Computed values

Within r²SCAN+rVV10, 1L HfS2/Cd(10-10) is found to have an E_vac(with sheet) − E_vac(without sheet) of 0.902 eV.